Computed values

* CuCoS2 (P63/mmc): LDA unit-cell volume (8 atoms) 121.4 Å³
* SrCaP4O8 (Cm): r²SCAN+D3(BJ) unit-cell volume 433.9 Å³, number of formula units Z 2, volume per atom 15.50 Å³
* zirconium cobalt germanide (ZrCoGe) (No. 62): MACE-MPA-0 (machine-learned potential) unit-cell volume 187.9 Å³, number of atoms in the cell 12, volume per atom 15.66 Å³
* lithium palladium antimonide (LiPdSb) (No. 194): r2SCAN unit-cell volume (6 atoms) 106.7 Å³
* manganese iron cobalt carbide (Mn2FeCoC4) (No. 82): PBEsol unit-cell volume (Z = 2) 151.6 Å³
* Tl3As2F9 (No. 164): r2SCAN unit-cell volume (Z = 1) 266.4 Å³
* MgAlGaGeN4 (No. 46): PET-OMAD-S (machine-learned potential) unit-cell volume (Z = 4) 365.9 Å³, volume per atom 11.43 Å³
* Zr4PtIn3 intermetallic (No. 123): HSE06 unit-cell volume 167.3 Å³, number of formula units Z 1